crystal  symmetry  functional  result
C3CdLi2Ti6  Cm  hybrid DFT (HSE06)  unit-cell volume 355.0 Å³; number of atoms in the cell 24
GdMnRbSe3  Cmcm  r2SCAN+rVV10  unit-cell volume (Z = 4) 695.8 Å³; volume per atom 28.99 Å³
AsIn6P2Sb3  P31m  DFT (PBE)  unit-cell volume 382.0 Å³; number of atoms in the cell 12
As3B4In2N3  P3m1  DFT (r2SCAN)  unit-cell volume 149.5 Å³; number of atoms in the cell 12
B7N4As3  I-4m2  PET-OMat-S (machine-learned potential)  unit-cell volume 251.6 Å³; number of formula units Z 2
post-perovskite MgGeO3  Cmcm  DFT (r2SCAN)  unit-cell volume 181.8 Å³; number of atoms in the cell 20
NbPt4Ta  P-3m1  DFT (PBEsol)  unit-cell volume 194.6 Å³; number of formula units Z 2; volume per atom 16.22 Å³
Ag2CuSbTe4  I-42m  HSEsol  unit-cell volume 484.2 Å³; number of formula units Z 2
Lu2O5Ru  C2/c  DFT (r2SCAN)  unit-cell volume (Z = 4) 392.3 Å³
AlBP2  R3m  DFT (r2SCAN)  unit-cell volume (hexagonal axes) 191.9 Å³; number of formula units Z 3; volume per atom 15.99 Å³
Na2TiTeO6  R3  SCAN+rVV10  unit-cell volume (hexagonal axes) 364.1 Å³; number of atoms in the cell 30
AgAl3Hg4  P4/mmm  vdW-DF3-opt1  unit-cell volume 159.9 Å³; number of atoms in the cell 8
Cu2Si2Sm  I4/mmm  DFT (r2SCAN)  unit-cell volume 160.3 Å³; number of formula units Z 2; volume per atom 16.03 Å³
CsLiCa2Re2O10  P4/nmm  DFT (r2SCAN)  unit-cell volume 540.2 Å³; number of formula units Z 2
AgBi2CuS2Te2  C2  HISS  unit-cell volume (16 atoms) 472.9 Å³
CaCuPd2  I4/mmm  DFT (r2SCAN)  unit-cell volume (8 atoms) 133.3 Å³
MnMoAs2Cl2  Cm  rev-vdW-DF2  unit-cell volume (Z = 2) 232.8 Å³
Ga2GeY2  C2/m  DFT (r2SCAN)  unit-cell volume (Z = 4) 438.0 Å³; volume per atom 21.90 Å³
As2BrIZn4  I-4  PET-OMAD-S (machine-learned potential)  unit-cell volume (16 atoms) 408.3 Å³; volume per atom 25.52 Å³
GaTa2  I4/mmm  DFT (r2SCAN)  unit-cell volume 101.9 Å³; number of formula units Z 2; volume per atom 16.98 Å³
InNbS2  P-6m2  DFT (r2SCAN)  unit-cell volume (Z = 1) 83.36 Å³
YSc3In4  I4/mmm  hybrid DFT (HSE06)  unit-cell volume 374.3 Å³; number of formula units Z 2
AlN  -  MACE-MPA-0 (machine-learned potential)  unit-cell volume (Z = 2) 42.71 Å³
Mg2SSe  P-4m2  r2SCAN+rVV10  unit-cell volume 96.52 Å³; number of formula units Z 1